Pd7Cu2 (C2/m)
functional: GGA-PBEsol
density of states within about 0.2 eV of the Fermi level: 1.313 states/eV per atom

Ti3RuRh2 (P4/mmm)
functional: r²SCAN
density of states within about 0.2 eV of the Fermi level: 0.964 states/eV per atom

Mo₂VS₆ (C2/m)
functional: r²SCAN+rVV10
density of states within about 0.2 eV of the Fermi level: 0.300 states/eV per atom
spin polarisation near the Fermi level: 30.53 %
largest spin moment on one atom: 0.797 μB

YZr₂Rh₄Zn (R3̄m), at the lattice parameters of ScZr₂Rh₄Zn
functional: r²SCAN
density of states within about 0.2 eV of the Fermi level: 0.623 states/eV per atom

Pb₂HgSTe₂ (I4/mmm)
functional: revTPSS
density of states within about 0.2 eV of the Fermi level: 0.064 states/eV per atom

TaNi₅ (F4̄3m), +1.2% [111] uniaxial strain
functional: MVS
density of states within about 0.2 eV of the Fermi level: 0.762 states/eV per atom

Y2TeSe (R3m), -0.75% uniaxial strain along [11-20]
functional: GGA-PBEsol
density of states within about 0.2 eV of the Fermi level: 0.199 states/eV per atom
energy relative to the unstrained cell: 0.404 meV/atom
uniaxial stress, positive in tension: -0.638 GPa

cubic perovskite SrNbO₃ (Pm3̄m), (111) biaxial strain, ε = +1.6%
functional: LAK
density of states within about 0.2 eV of the Fermi level: 0.252 states/eV per atom

Fe₄Al₃ (I4/mmm)
functional: LDA
density of states within about 0.2 eV of the Fermi level: 0.733 states/eV per atom
spin polarisation near the Fermi level: -15.82 %
largest spin moment on one atom: 2.101 μB

NbW₅Mo (Fmm2), (010) biaxial strain, ε = +2%
functional: r²SCAN
density of states within about 0.2 eV of the Fermi level: 0.419 states/eV per atom
mean in-plane stress, positive in tension: 9.057 GPa

ZrRuNiZn (Pmmm)
functional: rSCAN
density of states within about 0.2 eV of the Fermi level: 0.197 states/eV per atom
mean Fermi velocity: 4.688 10⁵ m/s

Co₂GaGe (Fm3̄m), (001) biaxial strain, ε = +4.5%
functional: r²SCAN
density of states within about 0.2 eV of the Fermi level: 0.346 states/eV per atom
mean Fermi velocity: 5.768 10⁵ m/s
spin polarisation near the Fermi level: 12.66 %
largest spin moment on one atom: 0.856 μB
energy relative to the unstrained cell: 37.92 meV/atom
mean in-plane stress, positive in tension: 10.99 GPa

TaRh₆Pt₅ (Cmmm), (010) face, slab thickness = 17.4 Å
functional: GGA-PBEsol
density of states within about 0.2 eV of the Fermi level: 1.239 states/eV per atom

La₂Ir₃Ge (R3̄m)
functional: GGA-PBEsol
density of states within about 0.2 eV of the Fermi level: 0.611 states/eV per atom
shear modulus (Hill average): 36.71 GPa
Young's modulus (Hill average): 102.5 GPa
elastic constant C11: 271.8 GPa
elastic constant C12: 97.11 GPa
elastic constant C13: 116.9 GPa

HfSn2 (Cmcm), -0.75% biaxial strain in the (001) plane
functional: optPBE-vdW
density of states within about 0.2 eV of the Fermi level: 0.394 states/eV per atom
energy relative to the unstrained cell: 0.890 meV/atom
mean in-plane stress, positive in tension: -0.743 GPa

OsTlOCl₄ (C2/m)
functional: GGA-PBEsol
density of states within about 0.2 eV of the Fermi level: 0.458 states/eV per atom

GaBiS₂ (P2/c), at the lattice parameters of AlBiS₂
functional: HSE
density of states within about 0.2 eV of the Fermi level: 0.090 states/eV per atom

PbGe3 (R3m), on the lattice of SnGe3
functional: HSE
density of states within about 0.2 eV of the Fermi level: 0.063 states/eV per atom

Hg4SiGe3 (R3m)
functional: GGA-PBEsol
density of states within about 0.2 eV of the Fermi level: 0.429 states/eV per atom

SrCaAu2 (Amm2)
functional: SCAN
density of states within about 0.2 eV of the Fermi level: 0.570 states/eV per atom
mean Fermi velocity: 5.203 10⁵ m/s

IrGe (R3̄m)
functional: TM
density of states within about 0.2 eV of the Fermi level: 0.476 states/eV per atom
mean Fermi velocity: 6.471 10⁵ m/s

Cu₆MgAl (Fm3̄m)
functional: GGA-PBEsol
density of states within about 0.2 eV of the Fermi level: 0.298 states/eV per atom
shear modulus (Hill average): 44.74 GPa
Young's modulus (Hill average): 120.7 GPa
elastic constant C11: 158.0 GPa
elastic constant C12: 121.4 GPa
elastic constant C44: 80.08 GPa

SrAu2Ga2 (P4/nmm), at 3 GPa
functional: LDA
density of states within about 0.2 eV of the Fermi level: 0.421 states/eV per atom

HfZnGa₂ (P4/mmm)
functional: r²SCAN
density of states within about 0.2 eV of the Fermi level: 0.246 states/eV per atom
mean Fermi velocity: 9.296 10⁵ m/s

W₃Mo (P4/nmm)
functional: BEEF-vdW
density of states within about 0.2 eV of the Fermi level: 0.494 states/eV per atom

CrCo₈ (I4/mmm)
functional: r²SCAN
density of states within about 0.2 eV of the Fermi level: 0.779 states/eV per atom
spin polarisation near the Fermi level: -14.73 %
largest spin moment on one atom: 2.769 μB

NiV (Pm3̄m), at the lattice parameters of MoV
functional: optB88-vdW+SOC
density of states within about 0.2 eV of the Fermi level: 1.651 states/eV per atom
largest spin moment on one atom: 1.417 μB
largest orbital moment on one atom, in size: 0.022 μB

TaO (R-3m), on the lattice of VO
functional: rev-vdW-DF2
density of states within about 0.2 eV of the Fermi level: 0.339 states/eV per atom
mean Fermi velocity: 9.682 10⁵ m/s

Hf₂ZnC, (10-10) film, thickness ≈ 8 Å, indices referred to the ordered cell, In substituted for the outermost Zn
functional: GGA-PBEsol
density of states within about 0.2 eV of the Fermi level: 0.639 states/eV per atom

BaAu2Sb2 (P21/m)
functional: HSE
density of states within about 0.2 eV of the Fermi level: 0.292 states/eV per atom

Pb2WTiO6 (C2/m)
functional: GGA-PBEsol
density of states within about 0.2 eV of the Fermi level: 0.383 states/eV per atom